Simulation summary

Compound  Space group  Theory  Hydrostatic pressure coefficient of the energy gap [meV/GPa]  Calculated volume deformation potential of the band gap a_V [eV]  Calculated a_V (lowest direct gap) [eV]  Bulk modulus of elasticity [GPa]
AgSc5S8  F-43m  r2SCAN  -25.8  1.96  1.96  76.1
C13H13N3OS  No. 4  r2SCAN+rVV10  -54.5  0.92  0.97  16.9